Calculated properties

According to r²SCAN, BiCoPt5 [P4/mmm, tetragonal] has a magnetic moment per atom of 0.00 μ_B/atom. According to r2SCAN+rVV10, SbAsSe4 [Cm] has a magnetic moment per atom of 0.00 μ_B/atom. According to r²SCAN, CaCo4Ge2Sn4 [I-42m, tetragonal] has a magnetic moment per atom of 0.03 μ_B/atom. According to r2SCAN+U+rVV10, I3NiRb [P6_3/mmc, hexagonal] has a magnetic moment per atom of 0.00 μ_B/atom. According to HSE, Fe6Ga2N [P4/mmm] (+2.4% biaxial strain in the (001) plane, other dimensions held) has a magnetic moment per atom of 1.75 μ_B/atom. According to BEEF-vdW, Se7Sr3V2 [I4/mmm, tetragonal] (at 4.5 GPa) has a magnetic moment per atom of 0.18 μ_B/atom. According to r2SCAN+rVV10, Mn2O5V [C2/c, monoclinic] has a magnetic moment per atom of 0.00 μ_B/atom. At the r2SCAN+U+rVV10 level, CsFe2I8K [C2/m, monoclinic] shows a magnetic moment per atom of 0.00 μ_B/atom. At the r²SCAN level, Pd5Ga2Ge [Pbam] shows a magnetic moment per atom of 0.00 μ_B/atom. According to GGA-PBEsol, Fe3Ni [Immm, orthorhombic] (at 4 GPa) has a magnetic moment per atom of 2.03 μ_B/atom. According to GGA-PBEsol, Fe3Ga4Mn [P4/mmm, tetragonal] has a magnetic moment per atom of 0.47 μ_B/atom. At the r2SCAN+rVV10 level, BiNpTe [P4/nmm, tetragonal] shows a magnetic moment per atom of 0.00 μ_B/atom. According to r²SCAN, MgFe2Pt9 [P4/mmm] has a magnetic moment per atom of 0.00 μ_B/atom. At the r²SCAN level, Co3LaZn2 [P6/mmm, hexagonal] shows a magnetic moment per atom of 0.69 μ_B/atom. At the r²SCAN level, K3HgF7 [Cm] shows a magnetic moment per atom of 0.18 μ_B/atom. According to r²SCAN, AlCuS2 [Pmc2_1, orthorhombic] has a magnetic moment per atom of 0.00 μ_B/atom. At the r2SCAN+U+rVV10 level, K3Mn2F7 [I4/mmm] shows a magnetic moment per atom of 0.00 μ_B/atom. At the r²SCAN level, CsMgScS3 [Cmcm] shows a magnetic moment per atom of 0.00 μ_B/atom. At the r²SCAN level, CaPt [Cmcm, orthorhombic] shows a magnetic moment per atom of 0.00 μ_B/atom. At the r2SCAN+rVV10 level, Cr2GeK2Se6 [C2/m, monoclinic] shows a magnetic moment per atom of 0.00 μ_B/atom. At the r²SCAN level, Fe3GaSi2 [P6/mmm] shows a magnetic moment per atom of 0.00 μ_B/atom. At the r²SCAN level, V6WAl2 [P-31m] shows a magnetic moment per atom of 0.00 μ_B/atom. According to r²SCAN, CsO4Os [I4_1/a, tetragonal] (remark: the magnetic order is undecided) has a magnetic moment per atom of 0.17 μ_B/atom. According to r²SCAN, Dy3Ga3Ni2 [Cmcm, orthorhombic] (remark: 4f moments left out) has a magnetic moment per atom of 0.00 μ_B/atom. At the r2SCAN+rVV10 level, KCdWTe2Cl3 [R3] shows a magnetic moment per atom of 0.00 μ_B/atom. According to r²SCAN, Hg2O4W [C2/c, monoclinic] has a magnetic moment per atom of 0.00 μ_B/atom. According to r²SCAN, TiCrSi4 [P2] has a magnetic moment per atom of 0.00 μ_B/atom. At the rev-vdW-DF2 level, Sb4Te [P21/m] shows a magnetic moment per atom of 0.00 μ_B/atom. At the r²SCAN level, SrZr2NbN5 [P63/mmc] shows a magnetic moment per atom of 0.00 μ_B/atom. At the r²SCAN level, H2Np2STe [P-3m1, trigonal] shows a magnetic moment per atom of 0.00 μ_B/atom. At the WC level, MnCo2Pb [Fm-3m] (on the lattice of MnCo2Sn) shows a magnetic moment per atom of 1.27 μ_B/atom. At the r²SCAN level, F7FeIn2Ni [Imm2, orthorhombic] shows a magnetic moment per atom of 0.27 μ_B/atom.